PBEsol gives AlCa2Ba [#123] (using the BaCa2Mg cell parameters) a resistivity times mean free path, ρλ (along c) of 16.28 10⁻¹⁶ Ω m².
PBEsol gives ZnLa2N2 [I4/mmm] (on the lattice of MgLa2N2) a resistivity times mean free path, ρλ (along c) of 13.80 10⁻¹⁶ Ω m².